Simulation summary

We ran r2SCAN+rVV10 on the TiSb2 (110)/LiH (100) interface and found that its minimum interfacial distance is 2.94 Å and its interface dipole Δ is 0.422 eV.

We ran r2SCAN+rVV10 on Fm-3m HfN(100) on P-62m Pd2Si(10-10) and found that its minimum interfacial distance is 2.24 Å and its interfacial contact potential is -2.49 eV.